{"compound": "Sc3InS6", "space_group": "R3, #146", "method": "r2SCAN + SOC", "undoped Seebeck coefficient (900 K) [μV/K]": -214}
{"compound": "Ca2Sb", "space_group": "I4/mmm, #139", "method": "r2SCAN + SOC", "remark": "The undoped crystal's own electrons and holes change the coefficient by 10 μV/K or more up to 10²⁰ per cm³ at 300 K, up to 10²¹ at 600 K and up to 10²¹ at 900 K, and the second set's often at heavier doping and lower temperature too. Those values, of which some even have their sign reversed, hang on the gap, and on giving electrons and holes the same relaxation time. r2SCAN usually makes a gap too narrow. HSE06 gives these bands a gap of 0.43 eV", "undoped Seebeck coefficient (a, 300 K) [μV/K]": -98, "undoped Seebeck coefficient (a, 600 K) [μV/K]": -96, "undoped Seebeck coefficient (a, 900 K) [μV/K]": -97, "undoped Seebeck coefficient (c, 300 K) [μV/K]": 223, "undoped Seebeck coefficient (c, 600 K) [μV/K]": 192, "undoped Seebeck coefficient (c, 900 K) [μV/K]": 105}
{"compound": "K2UO4", "space_group": "I4/mmm, #139", "method": "r2SCAN + SOC", "undoped Seebeck coefficient (a, 900 K) [μV/K]": 706, "undoped Seebeck coefficient (c, 900 K) [μV/K]": 933}
{"compound": "InSbS4", "space_group": "P2/m, #10", "method": "HSE06 + SOC", "undoped Seebeck coefficient (best conducting, 600 K) [μV/K]": 345, "undoped Seebeck coefficient (best conducting, 900 K) [μV/K]": 72, "undoped Seebeck coefficient (second, 600 K) [μV/K]": -899, "undoped Seebeck coefficient (second, 900 K) [μV/K]": -611, "undoped Seebeck coefficient (third, 600 K) [μV/K]": -345, "undoped Seebeck coefficient (third, 900 K) [μV/K]": -241}
{"compound": "CaCu4As2", "space_group": "R-3m, #166", "method": "r2SCAN + SOC", "remark": "The undoped crystal's own electrons and holes change the coefficient by 10 μV/K or more up to 10²¹ per cm³ at 300 K, up to 10²¹ at 600 K and up to 10²¹ at 900 K, and the second set's often at heavier doping and lower temperature too. Those values, of which some even have their sign reversed, hang on the overlap, and on giving electrons and holes the same relaxation time. r2SCAN can close a real gap. HSE06 gives these bands no gap", "undoped Seebeck coefficient (300 K) [μV/K]": -10, "undoped Seebeck coefficient (600 K) [μV/K]": -18, "undoped Seebeck coefficient (900 K) [μV/K]": -22}
{"compound": "Rh2TeO6", "space_group": "P4_2/mnm, #136", "method": "HSE06 + SOC", "undoped Seebeck coefficient (900 K) [μV/K]": -697}
{"compound": "Zr3Pt4Sb4", "space_group": "I-42m, #121", "method": "r2SCAN + SOC", "remark": "The undoped crystal's own electrons and holes change the coefficient by 10 μV/K or more up to 10¹⁸ per cm³ at 900 K, and the second set's often at heavier doping and lower temperature too. Those values hang on the gap, and on giving electrons and holes the same relaxation time. HSE06 gives these bands a gap of 1.31 eV", "undoped Seebeck coefficient (a, 600 K) [μV/K]": 205, "undoped Seebeck coefficient (a, 900 K) [μV/K]": 74, "undoped Seebeck coefficient (c, 600 K) [μV/K]": -153, "undoped Seebeck coefficient (c, 900 K) [μV/K]": -141}
{"compound": "ZnGeSe2", "space_group": "P3m1, #156", "method": "HSE06 + SOC", "undoped Seebeck coefficient (a, 900 K) [μV/K]": -458, "undoped Seebeck coefficient (c, 900 K) [μV/K]": 405}